Calculated properties

Ba2Ag2O3 in C2/m, N on O's site by r2SCAN → defect's Huang-Rhys factor 10.1